Simulation summary

With PET-OMAD-S (machine-learned potential), we obtain for Ti5NbAl2C4 (P3m1, #156) a volume of the conventional unit cell of 150.5 Å³ and a number of formula units Z of 1.
With HSE06, we obtain for Au4AgSb (Cmmm, #65) a cell volume of 226.4 Å³ and a number of atoms in the cell of 12.
Calculations on O (Cmcm, #63) with r²SCAN+D3(BJ) yield a unit cell volume (8 atoms) of 90.35 Å³.
With PET-MAD-S 1.6+D3(BJ) (machine-learned potential), we obtain for ordered InSe0.5S0.5 (R3m, #160) a conventional cell volume (hexagonal axes) of 333.2 Å³ and a number of atoms in the cell of 12.
With PBEsol, we obtain for SnGe7 (Amm2, #38) a cell volume V of 412.4 Å³ and a number of formula units Z of 2.
With r²SCAN+U+rVV10, we obtain for Sr2CoO2Br2 (I4/mmm) a conventional cell volume (Z = 2) of 271.0 Å³.
With PBEsol, we obtain for LiTi2B6 (C2/m, #12) a volume of the conventional unit cell of 303.1 Å³ and a number of atoms in the cell of 36.
Calculations on ZrSi3O8 (Cm, #8) with PBEsol yield a cell volume (24 atoms) of 251.7 Å³.
With rigid-ion Morse (force field), we obtain for Ti2SiO6 (C2) a volume of the conventional unit cell (18 atoms) of 298.7 Å³.
With r²SCAN+U+rVV10, we obtain for ZnCo2MnO4 (Pm) a conventional cell volume (8 atoms) of 97.12 Å³ and a volume per atom of 12.14 Å³.
Calculations on NaInSe2 (R-3m, #166) with PBEsol yield a volume of the conventional unit cell (hexagonal axes, 12 atoms) of 285.7 Å³.
With PBEsol, we obtain for YScN2 (P4/mmm, #123) a volume of the unit cell (4 atoms) of 51.34 Å³ and a volume per atom of 12.84 Å³.
Calculations on CsNbCl6 (R-3) with r²SCAN-L yield a conventional cell volume (hexagonal axes, 24 atoms) of 688.6 Å³.
Calculations on TaNb2Mo3 (Amm2, #38) with HSE12s yield a cell volume V of 197.7 Å³ and a number of formula units Z of 2.
Calculations on Nb2MoCu (P4/mmm, #123) with r2SCAN yield a unit cell volume of 63.52 Å³, a number of formula units Z of 1 and a volume per atom of 15.88 Å³.
Calculations on tetragonal SrC2 (I4/mmm, #139) with r2SCAN yield a conventional cell volume (6 atoms) of 114.5 Å³ and a volume per atom of 19.08 Å³.
With r²SCAN+rVV10, we obtain for RhPd3Bi8 (R-3, #148) a unit cell volume (hexagonal axes, Z = 3) of 906.5 Å³.
With r²SCAN+D4, we obtain for (CH3OF)(HCl) (P21, #4) a cell volume V (16 atoms) of 181.1 Å³ and a volume per atom of 11.32 Å³.
With GFN1-xTB (tight binding), we obtain for CaPb4Te2Se3 (Cm) a conventional cell volume of 534.3 Å³ and a number of atoms in the cell of 20.
Calculations on Li4P2S6 (P-3m1, #164) with r2SCAN yield a unit cell volume (36 atoms) of 636.1 Å³.
With optB88-vdW, we obtain for In3PAs2 (I-4m2, #119) a unit cell volume (12 atoms) of 340.3 Å³.
With vdW-DF3-opt2, we obtain for Cs2AgBiCl6 double perovskite a unit cell volume (40 atoms) of 1234 Å³.
With MACE-MPA-0 (machine-learned potential), we obtain for HfSi3O8 (Cmmm, #65) a volume of the unit cell of 218.0 Å³ and a number of atoms in the cell of 24.
Calculations on cubic PdSe2 with PBE yield a unit cell volume (12 atoms) of 246.2 Å³.